First-principles data

| crystal | symmetry | case | method | result |
|---|---|---|---|---|
| strontium mononitride | C2/m, No. 12 | at a temperature of 300 K | r2SCAN | median phonon group velocity (heat-carrying modes) 2.5 km/s |
| AuGaS2 | R-3m | at 600 K | r2SCAN | median vg (heat carriers, lowest-κ direction) 1.8 km/s; median lifetime of heat-carrying phonons along the direction of lowest thermal conductivity 4.8 ps |
| Cl₂Mn₃O₈Sr₄ | I4/mmm, No. 139 | at a temperature of 600 K | r²SCAN+U+rVV10 | median speed of the phonons responsible for heat conduction along the easiest heat-flow direction 2.7 km/s; median heat-carrier lifetime in the most thermally conductive direction 2.3 ps |
| Ba2ZrSe2S2 | I4/mmm | at 300 K | r²SCAN+rVV10 | median vg (heat carriers, lowest-κ direction) 1.8 km/s; median lifetime of heat-carrying phonons along the direction of lowest thermal conductivity 14 ps |
| N₃WY | Ama2, No. 40 | at a temperature of 600 K | r2SCAN | median speed of the phonons responsible for heat conduction along the easiest heat-flow direction 2.7 km/s; median heat-carrier lifetime in the most thermally conductive direction 3.6 ps |
| O₈Sn₃Zn₂ | C2/m, No. 12 | at a temperature of 600 K | r2SCAN | median vg (heat carriers, lowest-κ direction) 2.0 km/s; median lifetime of heat-carrying phonons along the direction of lowest thermal conductivity 33 ps |
| SrCoN3 | C2/m | at 300 K | r2SCAN | median vg (heat carriers, lowest-κ direction) 1.5 km/s |
| GaO₆RhZn₃ | R3m, No. 160 | at a temperature of 600 K | r2SCAN | median vg (heat carriers, lowest-κ direction) 2.5 km/s; median lifetime of heat-carrying phonons along the direction of lowest thermal conductivity 20 ps |